Computed values

hexagonal sodium strontium phosphide NaSrP (space group P-62m, No. 189) | r²SCAN + SOC | undoped conductivity σ along lattice vector a divided by scattering time τ at 900 K: 3.7e-05 ×10¹⁸ per Ω m s | undoped electrical conductivity over relaxation time along the c axis at 900 K: 0.00021 ×10¹⁸ per Ω m s